First-principles data

Calculations on H2HgNCl (Pmma, #51) (-1% uniaxial strain along [010]) with HSE06+D3 yield a largest Hg–ligand distance in the first coordination shell of 2.086 Å.